DFT results

zinc-blende ZnPo, holes in the valence band by HSE06 + spin-orbit coupling -> maximum S²σ/τ at room temperature 3.6 ×10¹⁰ W/(m K² s), maximum S²σ/τ at 600 K 10 ×10¹⁰ W/(m K² s), maximum S²σ/τ at 900 K 20 ×10¹⁰ W/(m K² s)
Ca3Ge2P4 (P21/c), holes by r2SCAN + spin-orbit coupling (remark: The undoped crystal's own electrons and holes change the coefficient by 10 μV/K or more up to 10¹⁸ per cm³ at 900 K, and the second set's often at heavier doping and lower temperature too. Those values hang on the gap, and on giving electrons and holes the same relaxation time. r2SCAN usually makes a gap too narrow. HSE06 gives these bands a gap of 1.37 eV) -> max. power factor/τ (Seebeck magnitude ≥ 100 μV/K, T = 600 K) 7.9 ×10¹⁰ W/(m K² s)
SrMg₅Bi₄ intermetallic (P-3m1, trigonal), conduction electrons by r2SCAN + spin-orbit coupling (remark: The undoped crystal's own electrons and holes change the coefficient by 10 μV/K or more up to 10¹⁹ per cm³ at 300 K, up to 10²⁰ at 600 K and up to 10²⁰ at 900 K, and the second set's often at heavier doping and lower temperature too. Those values hang on the gap, and on giving electrons and holes the same relaxation time. r2SCAN usually makes a gap too narrow. HSE06 gives these bands no gap) -> maximum S²σ/τ at room temperature 15 ×10¹⁰ W/(m K² s), maximum S²σ/τ at 600 K 30 ×10¹⁰ W/(m K² s), maximum S²σ/τ at 900 K 42 ×10¹⁰ W/(m K² s)
Sr₃Ga₂P₄ (strontium gallium phosphide) (Pnnm, orthorhombic), holes in the valence band by r2SCAN + spin-orbit coupling (remark: The undoped crystal's own electrons and holes change the coefficient by 10 μV/K or more up to 10¹⁹ per cm³ at 900 K, and the second set's often at heavier doping and lower temperature too. Those values hang on the gap, and on giving electrons and holes the same relaxation time. r2SCAN usually makes a gap too narrow. HSE06 gives these bands a gap of 1.20 eV) -> maximum S²σ/τ at room temperature 7.3 ×10¹⁰ W/(m K² s), maximum S²σ/τ at 600 K 16 ×10¹⁰ W/(m K² s), maximum S²σ/τ at 900 K 23 ×10¹⁰ W/(m K² s)
Pb₂MgWO₆ (PMW) (Fm-3m, cubic), conduction electrons by HSE06 + spin-orbit coupling -> max. power factor/τ (Seebeck magnitude ≥ 100 μV/K, T = 300 K) 19 ×10¹⁰ W/(m K² s)
half-Heusler HfIrBi, conduction electrons by HSE06 + spin-orbit coupling -> maximum S²σ/τ at room temperature 0.74 ×10¹⁰ W/(m K² s), maximum S²σ/τ at 600 K 2.9 ×10¹⁰ W/(m K² s), maximum S²σ/τ at 900 K 6.1 ×10¹⁰ W/(m K² s)
Ga₂P₃O₉F₃ (P6₃/m, hexagonal), conduction electrons by r2SCAN + spin-orbit coupling -> maximum S²σ/τ at room temperature 3.1 ×10¹⁰ W/(m K² s), maximum S²σ/τ at 600 K 8.4 ×10¹⁰ W/(m K² s), maximum S²σ/τ at 900 K 15 ×10¹⁰ W/(m K² s)
AgHg₂BSe₄ (I-4, tetragonal), holes in the valence band by r2SCAN + spin-orbit coupling (remark: The undoped crystal's own electrons and holes change the coefficient by 10 μV/K or more up to 10¹⁸ per cm³ at 300 K, up to 10¹⁹ at 600 K and up to 10²⁰ at 900 K, and the second set's often at heavier doping and lower temperature too. Those values, of which some even have their sign reversed, hang on the gap, and on giving electrons and holes the same relaxation time. r2SCAN usually makes a gap too narrow. HSE06 gives these bands a gap of 0.59 eV) -> max. power factor/τ (Seebeck magnitude ≥ 100 μV/K, T = 300 K) 18 ×10¹⁰ W/(m K² s)
Cs₂Pt₃S₄ (cesium platinum sulfide) (Fmmm, orthorhombic), conduction electrons by r2SCAN + spin-orbit coupling -> maximum S²σ/τ at room temperature 23 ×10¹⁰ W/(m K² s), maximum S²σ/τ at 600 K 30 ×10¹⁰ W/(m K² s), maximum S²σ/τ at 900 K 32 ×10¹⁰ W/(m K² s)
K₂ZnBr₄ (dipotassium tetrabromozincate) (P2₁, monoclinic), holes in the valence band by r2SCAN + spin-orbit coupling -> maximum S²σ/τ at room temperature 7.7 ×10¹⁰ W/(m K² s), maximum S²σ/τ at 600 K 16 ×10¹⁰ W/(m K² s), maximum S²σ/τ at 900 K 19 ×10¹⁰ W/(m K² s)
ZrSnO₄ (zirconium tin oxide) (I-4m2, tetragonal), holes in the valence band by r2SCAN + spin-orbit coupling -> maximum S²σ/τ at room temperature 14 ×10¹⁰ W/(m K² s), maximum S²σ/τ at 600 K 32 ×10¹⁰ W/(m K² s), maximum S²σ/τ at 900 K 42 ×10¹⁰ W/(m K² s)
NaCd₄P₃ (sodium cadmium phosphide) (R-3m, rhombohedral), conduction electrons by r2SCAN + spin-orbit coupling (remark: The undoped crystal's own electrons and holes change the coefficient by 10 μV/K or more up to 10¹⁸ per cm³ at 600 K and up to 10¹⁸ at 900 K, and the second set's often at heavier doping and lower temperature too. Those values hang on the gap, and on giving electrons and holes the same relaxation time. r2SCAN usually makes a gap too narrow. HSE06 gives these bands a gap of 0.65 eV) -> max. power factor/τ (Seebeck magnitude ≥ 100 μV/K, T = 300 K) 1.2 ×10¹⁰ W/(m K² s)
DyH3 (P-3c1), electrons by HSE06 -> maximum S²σ/τ at room temperature 2.7 ×10¹⁰ W/(m K² s), maximum S²σ/τ at 600 K 7.5 ×10¹⁰ W/(m K² s), maximum S²σ/τ at 900 K 13 ×10¹⁰ W/(m K² s)
LaScTeO₆ (P-31c, trigonal), holes in the valence band by HSE06 + spin-orbit coupling -> maximum S²σ/τ at room temperature 11 ×10¹⁰ W/(m K² s), maximum S²σ/τ at 600 K 16 ×10¹⁰ W/(m K² s), maximum S²σ/τ at 900 K 17 ×10¹⁰ W/(m K² s)
Ag₃WO₃F₃ (R3, rhombohedral), conduction electrons by r2SCAN + spin-orbit coupling -> maximum S²σ/τ at room temperature 3.7 ×10¹⁰ W/(m K² s), maximum S²σ/τ at 600 K 10 ×10¹⁰ W/(m K² s), maximum S²σ/τ at 900 K 19 ×10¹⁰ W/(m K² s)
ordered Hf₀.₅Ti₀.₅O₂ (I4₁/a, tetragonal), holes in the valence band by r2SCAN + spin-orbit coupling -> maximum S²σ/τ at room temperature 15 ×10¹⁰ W/(m K² s), maximum S²σ/τ at 600 K 36 ×10¹⁰ W/(m K² s), maximum S²σ/τ at 900 K 43 ×10¹⁰ W/(m K² s)
Cu2InGaTe2Se2 (C2), holes by r2SCAN + spin-orbit coupling (remark: The undoped crystal's own electrons and holes change the coefficient by 10 μV/K or more up to 10¹⁹ per cm³ at 600 K and up to 10¹⁹ at 900 K, and the second set's often at heavier doping and lower temperature too. Those values, of which some even have their sign reversed, hang on the gap, and on giving electrons and holes the same relaxation time. r2SCAN usually makes a gap too narrow. HSE06 gives these bands a gap of 0.84 eV) -> max. power factor/τ (Seebeck magnitude ≥ 100 μV/K, T = 300 K) 5.8 ×10¹⁰ W/(m K² s), max. power factor/τ (Seebeck magnitude ≥ 100 μV/K, T = 600 K) 27 ×10¹⁰ W/(m K² s)
CuGa2AsSe2 (I-4m2), electrons by r2SCAN + spin-orbit coupling (remark: The undoped crystal's own electrons and holes change the coefficient by 10 μV/K or more up to 10¹⁸ per cm³ at 600 K and up to 10¹⁹ at 900 K, and the second set's often at heavier doping and lower temperature too. Those values hang on the gap, and on giving electrons and holes the same relaxation time. r2SCAN usually makes a gap too narrow. HSE06 gives these bands a gap of 0.82 eV) -> max. power factor/τ (Seebeck magnitude ≥ 100 μV/K, T = 600 K) 2.4 ×10¹⁰ W/(m K² s)
Ag₂Al₂GeO₆ (C2/m, monoclinic), conduction electrons by r2SCAN + spin-orbit coupling -> maximum S²σ/τ at room temperature 3.4 ×10¹⁰ W/(m K² s), maximum S²σ/τ at 600 K 9.4 ×10¹⁰ W/(m K² s), maximum S²σ/τ at 900 K 17 ×10¹⁰ W/(m K² s)
KAuTe (potassium gold telluride) (P6₃/mmc, hexagonal), holes in the valence band by r2SCAN + spin-orbit coupling (remark: The undoped crystal's own electrons and holes change the coefficient by 10 μV/K or more up to 10²⁰ per cm³ at 300 K, up to 10²⁰ at 600 K and up to 10²⁰ at 900 K, and the second set's often at heavier doping and lower temperature too. Those values, of which some even have their sign reversed, hang on the overlap, and on giving electrons and holes the same relaxation time. r2SCAN can close a real gap) -> max. power factor/τ (Seebeck magnitude ≥ 100 μV/K, T = 600 K) 18 ×10¹⁰ W/(m K² s), max. power factor/τ (Seebeck magnitude ≥ 100 μV/K, T = 900 K) 38 ×10¹⁰ W/(m K² s)
TlIn₃S₅ (thallium indium sulfide) (C2/m, monoclinic), holes in the valence band by HSE06 + spin-orbit coupling -> maximum S²σ/τ at room temperature 9.9 ×10¹⁰ W/(m K² s)
YCuSnSe2S (Cmcm), holes by r2SCAN + spin-orbit coupling -> maximum S²σ/τ at room temperature 12 ×10¹⁰ W/(m K² s), maximum S²σ/τ at 600 K 29 ×10¹⁰ W/(m K² s), maximum S²σ/τ at 900 K 44 ×10¹⁰ W/(m K² s)
AgGaTe₂ (silver gallium ditelluride) (P-4m2, tetragonal), conduction electrons by HSE06 + spin-orbit coupling -> max. power factor/τ (Seebeck magnitude ≥ 100 μV/K, T = 300 K) 1.4 ×10¹⁰ W/(m K² s), max. power factor/τ (Seebeck magnitude ≥ 100 μV/K, T = 600 K) 13 ×10¹⁰ W/(m K² s), max. power factor/τ (Seebeck magnitude ≥ 100 μV/K, T = 900 K) 27 ×10¹⁰ W/(m K² s)
Y₃Mg₂Sb₃O₁₄ (R-3m, rhombohedral), holes in the valence band by HSE06 + spin-orbit coupling -> maximum S²σ/τ at room temperature 29 ×10¹⁰ W/(m K² s), maximum S²σ/τ at 600 K 41 ×10¹⁰ W/(m K² s), maximum S²σ/τ at 900 K 43 ×10¹⁰ W/(m K² s)